Calculated properties

Compound  Symmetry  Theory  Result
GaSn  No. 194  GGA-PBE  unit-cell volume (Z = 2) 99.65 Å³
Cs2Cu2SnSe2S2  No. 15  r2SCAN+rVV10  conventional cell volume 1075 Å³; number of atoms in the cell 36